NiPt2Zn (Cmmm); r²SCAN + spin-orbit coupling; magnetocrystalline anisotropy energy per unit volume: 0.83 MJ/m³; MCA energy: 0.28 meV per magnetic atom; μ₀H_a: 8.2 T; κ (magnetic hardness): 4.01; BH_max limit: 13 kJ/m³; spin magnetization: 0.25 T